r2SCAN+U run on Ba2Ti2O5 (Pmmm) finished: barium electric field gradient (Vzz) = -6.11 ×10²¹ V/m², EFG asymmetry parameter η at the Ba site = 0.08, abs(CQ) for Ba = 34.9 MHz, frequency of the uppermost Ba NQR line = 17.5 MHz
r²SCAN run on Ag1 As3 La2 Pt4 (P-4m2) finished: lanthanum electric field gradient (Vzz) = 0.78 ×10²¹ V/m², EFG asymmetry parameter η at the La site = 0.94, abs(CQ) for La = 3.89 MHz, frequency of the uppermost La NQR line = 0.754 MHz, silver electric field gradient (Vzz) = 4.76 ×10²¹ V/m², EFG asymmetry parameter η at the Ag site = 0.00
r2SCAN+U run on RbIn2PuI6 (R3) finished: rubidium electric field gradient (Vzz) = 1.15 ×10²¹ V/m², EFG asymmetry parameter η at the Rb site = 0.25, abs(CQ) for Rb = 3.70 MHz, frequency of the uppermost Rb NQR line = 1.87 MHz
r2SCAN+rVV10 run on C₁₀H₁₁N₃O (Cc) finished: oxygen electric field gradient (Vzz) = -15.2 ×10²¹ V/m², EFG asymmetry parameter η at the O site = 0.23, abs(CQ) for O = 9.39 MHz, frequency of the uppermost O NQR line = 2.79 MHz
r²SCAN run on Au1 La2 Pt4 Sb3 (P-4m2) finished: lanthanum electric field gradient (Vzz) = -1.09 ×10²¹ V/m², abs(CQ) for La = 5.44 MHz, frequency of the uppermost La NQR line = 1.14 MHz
r²SCAN run on Ga2 La5 Zn5 (C2/m) finished: gallium electric field gradient (Vzz) = 1.85 ×10²¹ V/m², EFG asymmetry parameter η at the Ga site = 0.14, abs(CQ) for Ga = 7.65 MHz, frequency of the uppermost Ga NQR line = 3.84 MHz
r²SCAN run on Er₂Mo₃O₁₀(SeO₃)₂·H₂O (P2₁/m) finished: hydrogen electric field gradient (Vzz) = 3.50 ×10²¹ V/m², EFG asymmetry parameter η at the H site = 0.15, abs(CQ) for H = 0.242 MHz, frequency of the uppermost H NQR line = 0.191 MHz
r2SCAN+rVV10 run on Cs1 Pb1 S4 V1 (P2₁/m) finished: vanadium electric field gradient (Vzz) = -1.45 ×10²¹ V/m², EFG asymmetry parameter η at the V site = 0.32, abs(CQ) for V = 1.82 MHz, frequency of the uppermost V NQR line = 0.386 MHz
r²SCAN run on NaLiSe (Pnma) finished: sodium electric field gradient (Vzz) = 0.39 ×10²¹ V/m², EFG asymmetry parameter η at the Na site = 0.22, abs(CQ) for Na = 0.986 MHz, frequency of the uppermost Na NQR line = 0.497 MHz, lithium electric field gradient (Vzz) = 0.015 ×10²¹ V/m², EFG asymmetry parameter η at the Li site = 0.23
r²SCAN run on Ag4 In2 La1 (I4/mmm) finished: indium electric field gradient (Vzz) = 1.34 ×10²¹ V/m², EFG asymmetry parameter η at the In site = 0.00, abs(CQ) for In = 25.0 MHz, frequency of the uppermost In NQR line = 4.16 MHz
r²SCAN run on Ga1 Ir1 Zn2 (P6₃/mmc) finished: zinc electric field gradient (Vzz) = -4.18 ×10²¹ V/m², EFG asymmetry parameter η at the Zn site = 0.00, abs(CQ) for Zn = 12.3 MHz, frequency of the uppermost Zn NQR line = 3.70 MHz, gallium electric field gradient (Vzz) = 17.5 ×10²¹ V/m², EFG asymmetry parameter η at the Ga site = 0.00
r²SCAN run on Pt3 Si5 Zn1 (C2/c) finished: zinc electric field gradient (Vzz) = 0.71 ×10²¹ V/m², EFG asymmetry parameter η at the Zn site = 0.48, abs(CQ) for Zn = 2.11 MHz, frequency of the uppermost Zn NQR line = 0.606 MHz
r²SCAN run on Sr3MgZn (Cmcm) finished: magnesium electric field gradient (Vzz) = -0.01 ×10²¹ V/m², zinc electric field gradient (Vzz) = 0.59 ×10²¹ V/m², EFG asymmetry parameter η at the Zn site = 0.03, abs(CQ) for Zn = 1.73 MHz, frequency of the uppermost Zn NQR line = 0.519 MHz
r²SCAN run on Au1 Fe1 La2 N1 (P4/mmm) finished: nitrogen electric field gradient (Vzz) = -0.56 ×10²¹ V/m², EFG asymmetry parameter η at the N site = 0.01, abs(CQ) for N = 0.276 MHz, frequency of the uppermost N NQR line = 0.208 MHz
r²SCAN run on Rh1 Ru1 V2 (C2/m) finished: vanadium electric field gradient (Vzz) = -0.61 ×10²¹ V/m², EFG asymmetry parameter η at the V site = 0.63, abs(CQ) for V = 0.769 MHz, frequency of the uppermost V NQR line = 0.158 MHz, ruthenium electric field gradient (Vzz) = -1.71 ×10²¹ V/m², EFG asymmetry parameter η at the Ru site = 0.17
r2SCAN+rVV10 run on P2 Se6 Zr1 (P4₂/m) finished: zirconium electric field gradient (Vzz) = 7.26 ×10²¹ V/m², EFG asymmetry parameter η at the Zr site = 0.00, abs(CQ) for Zr = 30.9 MHz, frequency of the uppermost Zr NQR line = 9.27 MHz, phosphorus electric field gradient (Vzz) = 1.15 ×10²¹ V/m², EFG asymmetry parameter η at the P site = 0.24
r²SCAN run on Ge1 Li1 Mg1 (Pmmn) finished: lithium electric field gradient (Vzz) = -0.07 ×10²¹ V/m², EFG asymmetry parameter η at the Li site = 0.57, abs(CQ) for Li = 0.066 MHz, frequency of the uppermost Li NQR line = 0.035 MHz, magnesium electric field gradient (Vzz) = 0.36 ×10²¹ V/m², EFG asymmetry parameter η at the Mg site = 0.74
r²SCAN run on Ca2 Rh5 Si2 Sn1 (P4/mbm) finished: silicon electric field gradient (Vzz) = -1.93 ×10²¹ V/m², EFG asymmetry parameter η at the Si site = 0.46
r²SCAN run on Mg1 Na2 O6 Pt2 (C2/m) finished: sodium electric field gradient (Vzz) = -0.68 ×10²¹ V/m², EFG asymmetry parameter η at the Na site = 0.45, abs(CQ) for Na = 1.71 MHz, frequency of the uppermost Na NQR line = 0.883 MHz, magnesium electric field gradient (Vzz) = 1.37 ×10²¹ V/m², EFG asymmetry parameter η at the Mg site = 0.67
r²SCAN run on O2 Sc1 Te1 Tm1 (P2₁/m) finished: scandium electric field gradient (Vzz) = 3.74 ×10²¹ V/m², EFG asymmetry parameter η at the Sc site = 0.75, abs(CQ) for Sc = 19.9 MHz, frequency of the uppermost Sc NQR line = 4.01 MHz, tellurium electric field gradient (Vzz) = -4.72 ×10²¹ V/m², EFG asymmetry parameter η at the Te site = 0.45
r2SCAN+rVV10 run on Cl1 Eu1 I1 (Pnma) finished: europium electric field gradient (Vzz) = 2.79 ×10²¹ V/m², EFG asymmetry parameter η at the Eu site = 0.11, abs(CQ) for Eu = 60.9 MHz, frequency of the uppermost Eu NQR line = 18.2 MHz, iodine electric field gradient (Vzz) = -8.40 ×10²¹ V/m², EFG asymmetry parameter η at the I site = 0.06
r2SCAN+rVV10 run on C10H11NO4 (P-1) finished: nitrogen electric field gradient (Vzz) = -4.98 ×10²¹ V/m², EFG asymmetry parameter η at the N site = 0.33, abs(CQ) for N = 2.46 MHz, frequency of the uppermost N NQR line = 2.05 MHz
r2SCAN+rVV10 run on Ba1 Ce1 P2 (R-3m) finished: barium electric field gradient (Vzz) = -8.26 ×10²¹ V/m², EFG asymmetry parameter η at the Ba site = 0.00, abs(CQ) for Ba = 47.1 MHz, frequency of the uppermost Ba NQR line = 23.6 MHz, cerium electric field gradient (Vzz) = 6.63 ×10²¹ V/m², EFG asymmetry parameter η at the Ce site = 0.00
r²SCAN run on Ga6 Ru1 Sr1 (P4/mmm) finished: strontium electric field gradient (Vzz) = 4.08 ×10²¹ V/m², EFG asymmetry parameter η at the Sr site = 0.00, abs(CQ) for Sr = 30.1 MHz, frequency of the uppermost Sr NQR line = 5.02 MHz, ruthenium electric field gradient (Vzz) = 1.14 ×10²¹ V/m², EFG asymmetry parameter η at the Ru site = 0.00
r²SCAN run on olivine-type magnesium thioaluminate finished: magnesium electric field gradient (Vzz) = -0.116 ×10²¹ V/m², EFG asymmetry parameter η at the Mg site = 0.92, abs(CQ) for Mg = 0.557 MHz, frequency of the uppermost Mg NQR line = 0.149 MHz
r²SCAN run on Ge2 Ir1 Ru1 Sr1 (I-4m2) finished: germanium electric field gradient (Vzz) = 7.90 ×10²¹ V/m², EFG asymmetry parameter η at the Ge site = 0.28, abs(CQ) for Ge = 37.4 MHz, frequency of the uppermost Ge NQR line = 6.20 MHz
r²SCAN run on La3 Mg2 Zn1 (Cmmm) finished: magnesium electric field gradient (Vzz) = -0.06 ×10²¹ V/m², EFG asymmetry parameter η at the Mg site = 0.87, abs(CQ) for Mg = 0.289 MHz, frequency of the uppermost Mg NQR line = 0.078 MHz, zinc electric field gradient (Vzz) = -0.65 ×10²¹ V/m², EFG asymmetry parameter η at the Zn site = 0.83
r2SCAN+U run on Mg1 Ni4 O8 (R-3m) finished: magnesium electric field gradient (Vzz) = 0.72 ×10²¹ V/m², EFG asymmetry parameter η at the Mg site = 0.00, abs(CQ) for Mg = 3.49 MHz, frequency of the uppermost Mg NQR line = 1.05 MHz
r²SCAN run on Al4 Cu2 Hf3 (C2/m) finished: copper electric field gradient (Vzz) = 0.69 ×10²¹ V/m², EFG asymmetry parameter η at the Cu site = 0.21, abs(CQ) for Cu = 3.69 MHz, frequency of the uppermost Cu NQR line = 1.86 MHz
r²SCAN run on Mg1 Mo1 Pt2 (P4/mmm) finished: magnesium electric field gradient (Vzz) = -0.59 ×10²¹ V/m², EFG asymmetry parameter η at the Mg site = 0.00, abs(CQ) for Mg = 2.83 MHz, frequency of the uppermost Mg NQR line = 0.848 MHz
r²SCAN run on NaNbSe2 (P63/mmc) finished: sodium electric field gradient (Vzz) = -0.74 ×10²¹ V/m², EFG asymmetry parameter η at the Na site = 0.00, abs(CQ) for Na = 1.86 MHz, frequency of the uppermost Na NQR line = 0.928 MHz, niobium electric field gradient (Vzz) = -3.99 ×10²¹ V/m², EFG asymmetry parameter η at the Nb site = 0.00
r2SCAN+rVV10 run on Se4 Te1 Ti1 (Imma) finished: titanium electric field gradient (Vzz) = 1.00 ×10²¹ V/m², EFG asymmetry parameter η at the Ti site = 0.17, abs(CQ) for Ti = 5.99 MHz, frequency of the uppermost Ti NQR line = 1.28 MHz, tellurium electric field gradient (Vzz) = -5.96 ×10²¹ V/m², EFG asymmetry parameter η at the Te site = 0.45